Computed values

At the DFT (r2SCAN) level, TiSiO4 (Cmmm) (at 20 GPa) shows a lowest zone-centre optic mode frequency (negative when imaginary) of 119.5 1/cm.
According to HSE06+D3(BJ), As4Se3 (Pnma) has a lowest zone-centre optic mode frequency (negative when imaginary) of 24.79 1/cm.
According to DFT (r2SCAN), thortveitite (Sc2Si2O7) (C2/m) (+0.5% uniaxial strain along [001]) has a lowest zone-centre optic mode frequency (negative when imaginary) of 139.7 1/cm, a mean electronic dielectric constant ε∞ of 3.334 and a directionally averaged long-wavelength refractive index of 1.826. In the lab, unstrained Sc2Si2O7 (thortveitite, C2/m) shows a refractive index of 1.793 (single crystal, at 589 nm, middle principal value).
According to DFT (r2SCAN), Cd2BaK2O4 (C2/m) has a lowest zone-centre optic mode frequency (negative when imaginary) of 70.72 1/cm.
At the DFT-PBEsol level, KGaGeS4 (I-4) shows a lowest zone-centre optic mode frequency (negative when imaginary) of 70.30 1/cm, a mean electronic dielectric constant ε∞ of 4.982, a directionally averaged long-wavelength refractive index of 2.232 and a birefringence Δn (ne − no) of -0.061.
According to hybrid DFT (HSE06), ScAlGa (Cmcm) has a lowest zone-centre optic mode frequency (negative when imaginary) of 106.6 1/cm.
At the HSE03 level, Zn2AgCu2Ca (P-3m1) shows a lowest zone-centre optic mode frequency (negative when imaginary) of 78.09 1/cm.
According to DFT-PBEsol, RbSnTe2F (P21/m) has a lowest zone-centre optic mode frequency (negative when imaginary) of 43.38 1/cm.
According to HSEsol, AlCoRuNb (Pmmm) has a lowest zone-centre optic mode frequency (negative when imaginary) of 163.9 1/cm.
At the hybrid DFT (HSE06) level, chalcopyrite AlCuTe2 (-1.5% biaxial strain in the (100) plane) shows a lowest zone-centre optic mode frequency (negative when imaginary) of 56.85 1/cm.
At the DFT (r2SCAN) level, PbLi2F6 (P321) shows a lowest zone-centre optic mode frequency (negative when imaginary) of 45.70 1/cm, a mean electronic dielectric constant ε∞ of 2.364, a directionally averaged long-wavelength refractive index of 1.538 and a birefringence Δn (ne − no) of -0.040.
At the DFT (r2SCAN) level, ordered Mg0.4Zn0.6Se0.8Te0.2 (R3m) (-3.6% uniaxial strain along [1-100], other dimensions held) shows a lowest zone-centre optic mode frequency (negative when imaginary) of 25.86 1/cm.
According to DFT-PBEsol, ordered Cd0.6Zn0.4Te (I-4m2) has a lowest zone-centre optic mode frequency (negative when imaginary) of 25.09 1/cm.
At the PET-OMat-S (machine-learned potential) level, CoFe2Ge (P4/mmm) (+1% biaxial strain in the (100) plane) shows a lowest zone-centre optic mode frequency (negative when imaginary) of 140.9 1/cm.
At the DFT-PBEsol level, ordered Mg0.75Cd0.25S0.25Se0.25Te0.5 (Cm) (at 4 GPa) shows a lowest zone-centre optic mode frequency (negative when imaginary) of 40.40 1/cm, a mean electronic dielectric constant ε∞ of 5.753 and a directionally averaged long-wavelength refractive index of 2.398.
At the PET-OMat-S (machine-learned potential) level, AlCu2LaMg (I-4m2) shows a lowest zone-centre optic mode frequency (negative when imaginary) of 98.70 1/cm.